Simulation summary

- huntite-type B4Ga3O12Y: r2SCAN+rVV10 bulk modulus K 201 GPa